First-principles data

Formula & Space group & Theory & Result \\
\hline
LuCuGa & P63/mmc & PBEsol & unit cell volume (6 atoms) 104.8 Å³ \\
Pr2O2Te & I4/mmm & r²SCAN & unit cell volume (10 atoms) 218.6 Å³ \\
ZnBeO$_{2}$ & I$\bar{4}$2d, #122 & r²SCAN & unit cell volume 144.0 Å³; number of formula units Z 4 \\
SrCdHf$_{2}$O$_{6}$ & R$\bar{3}$, #148 & r²SCAN & unit-cell volume (hexagonal axes) 835.2 Å³; number of formula units Z 6 \\
beta-GaN & - & r²SCAN & unit cell volume 93.57 Å³; number of formula units Z 4 \\
LaRe$_{2}$SiC & Cmcm, #63 & SevenNet-l3i5 (machine-learned potential) & unit cell volume (20 atoms) 331.7 Å³; volume per atom 16.58 Å³ \\
TcMn$_{2}$C & Pnma, #62 & r²SCAN & unit cell volume 178.6 Å³; number of atoms in the cell 16 \\
K$_{2}$WO$_{4}$ & Fd$\bar{3}$m, #227 & PET-MAD-S 1.6 (machine-learned potential) & unit cell volume 981.9 Å³; number of formula units Z 8 \\
Hf$_{2}$GaSi$_{2}$ & C2/m, #12 & PBEsol & unit cell volume (10 atoms) 164.8 Å³ \\
LuBiAl$_{2}$O$_{6}$ & P4/mmm, #123 & MACE-MPA-0 (machine-learned potential) & conventional cell volume 104.5 Å³; number of atoms in the cell 10 \\
Ga3AlBi3N & Pmm2 & OFR2 & unit-cell volume (8 atoms) 187.2 Å³ \\
LiAlSnS$_{4}$ & I$\bar{4}$, #82 & r²SCAN & unit cell volume (14 atoms) 327.5 Å³ \\
MgNb2O4 & Pnnm & r2SCAN+U & cell volume V (Z = 2) 157.4 Å³ \\
KNaNpCl6 & Cm & PBEsol & unit cell volume 530.6 Å³; number of formula units Z 2 \\
FeB$_{3}$O$_{6}$ & P6$_{3}$/mmc, #194 & r2SCAN+U & volume of the conventional unit cell 253.0 Å³; number of atoms in the cell 20; volume per atom 12.65 Å³ \\
Sr2RhCu2 & Immm & r²SCAN & volume of the unit cell (Z = 2) 220.6 Å³; volume per atom 22.06 Å³ \\
Ti$_{10}$FeSb$_{5}$ & I422, #97 & r²SCAN & unit-cell volume (32 atoms) 573.4 Å³; volume per atom 17.92 Å³ \\
Ca$_{2}$CeWS$_{6}$ & P4/mmm, #123 & SevenNet-0 (machine-learned potential) & volume of the unit cell 253.5 Å³; number of atoms in the cell 10 \\
4H-Ge & P6$_{3}$/mmc, #194 & GFN1-xTB (tight binding) & cell volume V (8 atoms) 194.8 Å³ \\
ZrTiHf$_{2}$O$_{8}$ & Immm, #71 & PET-OMAD-S (machine-learned potential) & cell volume 286.2 Å³; number of atoms in the cell 24 \\
YVSe4 & I41/a & PBEsol+U & volume of the conventional unit cell (24 atoms) 581.6 Å³ \\
Cu3Rh2Pt & P3m1 & SevenNet-l3i5 (machine-learned potential) & cell volume V 81.31 Å³; number of atoms in the cell 6 \\
RbLiMoO4 & P63 & TPSS & unit-cell volume (Z = 2) 264.1 Å³ \\
NaMgSb & P4/nmm, #129 & rev-vdW-DF2 & unit cell volume (6 atoms) 163.9 Å³ \\
TeSe & Pmmn, #59 & r2SCAN+rVV10 & volume of the unit cell (12 atoms) 405.6 Å³ \\
LaAu$_{2}$Ge$_{2}$ & Fmmm, #69 & r²SCAN & unit-cell volume 419.2 Å³; number of formula units Z 4 \\
PdPbF$_{6}$ & R$\bar{3}$m, #166 & PET-MAD-S 1.6 (machine-learned potential) & conventional cell volume (hexagonal axes, 24 atoms) 322.8 Å³ \\
HfO$_{3}$ & R$\bar{3}$m, #166 & PBEsol & unit-cell volume (hexagonal axes, 12 atoms) 200.5 Å³; volume per atom 16.71 Å³ \\
ordered Ge$_{0.9375}$Si$_{0.0625}$ & Pm, #6 & MACE-MPA-0 (machine-learned potential) & cell volume V 372.3 Å³; number of atoms in the cell 16; volume per atom 23.27 Å³ \\
InGaAs2 & Cmmm & WC & volume of the unit cell 431.6 Å³; number of formula units Z 4; volume per atom 26.98 Å³ \\
Cs$_{2}$AgAuO$_{2}$ & Fmmm, #69 & r²SCAN & unit cell volume 1302 Å³; number of formula units Z 8; volume per atom 27.12 Å³ \\
Ca$_{3}$Pd$_{2}$Zn$_{2}$P$_{4}$ & P$\bar{3}$m1, #164 & r²SCAN & volume of the unit cell (11 atoms) 214.8 Å³; volume per atom 19.53 Å³ \\